Task: estimate the r2SCAN+rVV10 with HSE06 band edges result for Pd₁₃Te₃(110) deposited on AlSb(110) (remark: this method failed a lab check: a barrier's change between two metals on one substrate).
Answer: ΦBn 0.79 eV and ΦBp 0.76 eV